PbLaFeSnO$_{6}$ (Pc) | DFT (r2SCAN) (remark: not the ground state) | conventional cell volume (Z = 2): 258.4 Å³ | volume per atom: 12.92 Å³
CsSrCl$_{3}$ (Cm) | LAK (remark: doubtful) | conventional cell volume (10 atoms): 362.2 Å³ | volume per atom: 36.22 Å³
Ga$_{6}$P$_{5}$As (C2) | r2SCAN+D3(BJ)-ATM | conventional cell volume: 490.1 Å³ | number of atoms in the cell: 24
Ga4N3Sb (P3m1) | DFT (r2SCAN) | conventional cell volume: 125.1 Å³ | number of formula units Z: 1
Ti$_{6}$Tl$_{2}$O (Fm$\bar{3}$m) | MS-B86bl | conventional cell volume: 589.4 Å³ | number of atoms in the cell: 36
Pu$_{4}$As$_{3}$P (Pm$\bar{3}$m) | rev-vdW-DF2 | conventional cell volume: 191.2 Å³ | number of formula units Z: 1
Ba2HfFeO6 (Fm-3m) | hybrid DFT (HSE06) | conventional cell volume (Z = 4): 533.4 Å³ | volume per atom: 13.34 Å³
Pb$_{6}$ZnSTe$_{6}$ (R3m) | hybrid DFT (HSE06) (remark: doubtful: the cells may differ in a second way, such as a distortion that only some of them made, so their differences needn't come from the stated change) | conventional cell volume (hexagonal axes, 42 atoms): 1351 Å³ | volume per atom: 32.17 Å³
TiVSi$_{4}$ (Amm2) | DFT (PBEsol) | conventional cell volume (Z = 2): 159.7 Å³
SnSiC$_{2}$ (R3m) | rev-vdW-DF2 | conventional cell volume (hexagonal axes, 12 atoms): 165.0 Å³ | volume per atom: 13.75 Å³
HfZrS$_{3}$Se (P3m1) | rev-vdW-DF2 | conventional cell volume: 137.2 Å³ | number of formula units Z: 1
Co2AgCu (Cm) | DFT (r2SCAN) | conventional cell volume: 406.7 Å³ | number of formula units Z: 8 | volume per atom: 12.71 Å³
Ga$_{3}$BAs$_{4}$ (P$\bar{4}$3m) | DFT (r2SCAN) | conventional cell volume: 162.9 Å³ | number of atoms in the cell: 8
LaGaSi (P3m1) | DFT (r2SCAN) | conventional cell volume: 67.95 Å³ | number of atoms in the cell: 3 | volume per atom: 22.65 Å³
Pb$_{3}$Zn$_{2}$S$_{3}$Te$_{2}$ (R3m) | DFT (r2SCAN) | conventional cell volume (hexagonal axes, 30 atoms): 754.4 Å³ | volume per atom: 25.15 Å³
zincblende GaSb | r2SCAN+rVV10 | conventional cell volume: 227.8 Å³ | number of atoms in the cell: 8 | volume per atom: 28.47 Å³
YTa2Si2C (P4/mmm) | rSCAN | conventional cell volume: 100.6 Å³ | number of formula units Z: 1
BaCu2S2 (I4/mmm) | PET-OMat-S (machine-learned potential) | conventional cell volume (10 atoms): 193.7 Å³
Mg3SiTe (R-3m) | r2SCAN+rVV10 | conventional cell volume (hexagonal axes, Z = 6): 772.8 Å³ | volume per atom: 25.76 Å³
CaGa$_{4}$O$_{7}$ (C2/c) | hybrid DFT (HSE06) | conventional cell volume: 653.3 Å³ | number of formula units Z: 4
Ti$_{2}$NiLi$_{5}$ (I4/mmm) | HISS | conventional cell volume (16 atoms): 247.5 Å³
Pu2Ti2O7 (C2/m) | r2SCAN+U | conventional cell volume: 351.1 Å³ | number of formula units Z: 2 | volume per atom: 15.96 Å³
B2 NiTi | MEAM (force field) | conventional cell volume (2 atoms): 26.98 Å³
Ba$_{3}$Mg$_{2}$As$_{4}$ (C2/m) | DFT (PBEsol) | conventional cell volume: 516.9 Å³ | number of atoms in the cell: 18
CsAsF$_{6}$ (R$\bar{3}$) | DFT (PBEsol) (remark: doubtful) | conventional cell volume (hexagonal axes, 24 atoms): 411.7 Å³
HfV2GeO8 (P-4m2) | SevenNet-l3i5 (machine-learned potential) | conventional cell volume: 124.8 Å³ | number of atoms in the cell: 12
Ag1 Br6 Na2 Tl1 (R3) | DFT (PBEsol) | conventional cell volume (hexagonal axes, Z = 3): 868.1 Å³ | volume per atom: 28.94 Å³
Sc$_{2}$Ag$_{2}$Sn (P4/mbm) | DFT (r2SCAN) | conventional cell volume (10 atoms): 206.4 Å³
CoHgAsBr (P3m1) | SevenNet-l3i5 (machine-learned potential) | conventional cell volume: 94.82 Å³ | number of atoms in the cell: 4 | volume per atom: 23.71 Å³
CrAg$_{3}$Te$_{4}$ (P$\bar{4}$3m) | DFT (r2SCAN) | conventional cell volume (Z = 1): 268.4 Å³
MoAgNi$_{2}$ (I4/mmm) | DFT (r2SCAN) | conventional cell volume (8 atoms): 105.5 Å³ | volume per atom: 13.19 Å³
LiInO$_{2}$ (R$\bar{3}$m) | MACE-MPA-0 (machine-learned potential) | conventional cell volume (hexagonal axes, Z = 3): 168.0 Å³